Computed values

β-NaFeO2-type ZnGeN₂ by r2SCAN → powder d 2.83 pm/V, largest d with pump and harmonic polarised alike 4.58 pm/V, Miller ratio 0.031 pm/V